First-principles data

CaF2 (space group Fm-3m), vacancy of Ca next to a vacancy of F / DFT-HSE06 / transition level above valence band (0/-1) 1.48 eV / transition level below conduction band (0/-1) 7.97 eV / transition level above valence band (-1/-2) 8.96 eV / transition level below conduction band (-1/-2) 0.49 eV
C10H4Cl2N2S (space group P-1, No. 2), at p = 1.5 GPa / GW (G₀W₀@r²SCAN) / calculated smallest direct gap 3.154 eV
layered perovskite rubidium tetrafluoromanganate(II) / DFT-PBEsol (remark: not the ground state) / largest spin moment on one atom 4.327 μB
α-CaF2(110) on chalcopyrite AgAlTe2(101) / r²SCAN+rVV10 / work of separation 0.21 J/m² / shortest distance across 2.39 Å / interface dipole -0.60 eV
MoRh2Zn (space group P4/mmm, No. 123) / DFT-r2SCAN / resistivity at 300 K (a) 12 μΩ cm / resistivity at 300 K (c) 12 μΩ cm
Ba5Ag (space group P4/mmm), (101) surface, 8.1 Å film / DFT-PBEsol / work function 2.40 eV
beta-molybdenum monoboride (010), outermost layer Mo, subsurface B / DFT-r2SCAN / surface energy 3.10 J/m²
Fr3Lu(PO4)2 (space group P-3m1), Sm on Lu's site, in the growth that favours it most / r²SCAN with HSE06 band edges (remark: Its formation energy is below zero at every Fermi level, so either the crystal takes up this defect in bulk, or a competing phase that would limit it isn't listed) / formation energy with Fermi level in mid gap -0.16 eV
ordered CaGa1.5Al0.5 (space group Fmmm, No. 69) / DFT-r2SCAN / mean Bader charge (Ca) 1.40 e / mean Bader charge (Ga) -1.19 e / mean Bader charge (Al) 0.76 e
Cu12Ga3Al (space group P4/mmm) / DFT-r2SCAN / interband ε2 (3 eV) 7.8 / interband ε2 (5 eV) 6.8
amorphous Zr50Hf30La20 oxynitride with 15% N / r²SCAN+rVV10 (remark: a learned potential made the glass) / density 6.87 g/cm³
Ru2Rh4Pt3 (space group C2/m, No. 12) / DFT-r2SCAN / colour CIELAB (L*) 91 / colour CIELAB (a*) 0.00 / colour CIELAB (b*) 2 / colour CIELAB (C*) 2
C10H14Cu2N4O8 (space group P-1, No. 2) / r²SCAN+rVV10 / mean Bader charge (Cu) 1.22 e / mean Bader charge (C) 0.54 e / mean Bader charge (O) -1.24 e / mean Bader charge (N) -0.84 e / mean Bader charge (H) 0.39 e
strontium titanate (space group P4mm, No. 99), O_{i} defect / DFT-HSE06 (remark: further charges may be stable; By its imaginary polar vibration the perfect crystal would distort at 0 K, and these numbers are for the undistorted form) / transition level above valence band (0/-2) 2.18 eV / transition level below conduction band (0/-2) 1.18 eV
TiNbGa (space group P63/mmc, No. 194) / DFT-r2SCAN / bulk modulus 154 GPa
silicon carbide (space group Pbca, No. 61) / DFT-HSE06 / calculated least direct gap 3.94 eV [measured: SiC (3C, F-43m): smallest direct gap = 6.0 eV (298 K)]
La2PtAl (space group Amm2, No. 38) / DFT-r2SCAN / field gradient Vzz (Al) -1.09 ×10²¹ V/m² / field gradient's asymmetry (Al) 0.43 / quadrupole coupling size (Al) 3.87 MHz / highest NQR line (Al) 1.12 MHz
junction between K0.5Ag0.5Nb0.75Sb0.25O3 and PbTiO3 on SrTiO3(001) / a dielectric-dependent hybrid+SOC / hole barrier from the first layer into the second -0.829 eV / calculated first layer's gap 2.857 eV / calculated second layer's gap 2.410 eV
rhombohedral lanthanum aluminate, (Ca_{La}–Ca_{La}) defect complex / DFT-HSE06 / binding energy (positive if they attract) (Ca_La(-1) + Ca_La(-1) → Ca_La–Ca_La(-2)) -0.16 eV
TlCuGa2Br8 (space group P-3, No. 147) / r²SCAN+rVV10 / energy above hull 29 meV/atom / cohesive energy 2.88 eV/atom / density 5.06 g/cm³ / formation energy with spin-orbit coupling -0.826 eV/atom
Rb2HgF4 (space group I4/mmm, No. 139) / DFT-HSE06 / electronic permittivity 2.24 / refractive index 1.50 / birefringence 0.017 / reflectance below the gap 0.039 / electronic polarisability 10.1 Å³ per formula unit
BaMgSi (space group Pnma, No. 62), T/K = 300 / DFT-r2SCAN / frequency below which heat is carried (50%) 43 cm-1 / frequency below which heat is carried (90%) 96 cm-1
Sr6MnIn(BO3)6 (space group P-1), at 600 K / r²SCAN+U / lattice thermal conductivity 1.5 W/(m K) / isotopically pure lattice thermal conductivity 1.5 W/(m K) / lattice thermal conductivity in 100 nm grains 1.3 W/(m K) / lattice thermal diffusivity 0.49 mm²/s / isochoric heat capacity 2.97 MJ/(m³ K) / heat capacity weighted anharmonic linewidth percent of frequency 5.2
rock-salt HfN (space group Fm-3m), Hf 4f core level, reference: hafnium, in space group 194 / DFT-r2SCAN / binding energy from the Fermi level 15.07 eV / binding energy shift 0.87 eV / initial state part of the shift 0.80 eV / screening part of the shift 0.07 eV